{"compound": "Ga3AlN4", "space_group": "Cm", "system": "neutral Al vacancy, Al-rich", "method": "r2SCAN meta-GGA", "defect formation enthalpy ΔH_f [eV]": 9.4}
{"compound": "Ba(ClO4)2·3H2O", "space_group": "P6_3/m", "system": "(11-22) facet, top layer O, then a half-occupied layer of H and 2 O, from the bulk band edges", "method": "r2SCAN meta-GGA", "E_vac − E_VBM [eV]": 8.2}
{"compound": "Ga3Cu4Ca2Ge", "space_group": "P-4m2", "method": "r2SCAN meta-GGA", "shear modulus of elasticity [GPa]": 28.1, "tensile modulus [GPa]": 75.4, "transverse contraction ratio": 0.34, "ρ_calc [g/cm3]": 5.87, "inverse volume compressibility [GPa]": 79.6}
{"compound": "zinc-blende CdTe", "space_group": "F-43m", "system": "interstitial titanium (Ti_i), in the growth that favours it most", "method": "r2SCAN+rVV10 with HSE06 band edges", "remark": "further charges may be stable", "E_f(q = +2, E_F = E_VBM) [eV]": 0.05, "E_f(q = +1, E_F = E_VBM) [eV]": 1.02}